When hole carriers in lanthanum gallium silicate (La₃Ga₅SiO₁₄) (space group P3) is calculated with r2SCAN + spin-orbit coupling (remark: The holes are so heavy that they may hop rather than move in bands, which the calculation assumes), the Seebeck coefficient α for a doping density of 1e+18/cm³ at 900 K is 852 μV K⁻¹, the Seebeck coefficient α for a doping density of 1e+19/cm³ at 900 K is 654 μV K⁻¹, the Seebeck coefficient α for a doping density of 1e+20/cm³ at 900 K is 455 μV K⁻¹ and the Seebeck coefficient α for a doping density of 1e+21/cm³ at 900 K is 257 μV K⁻¹.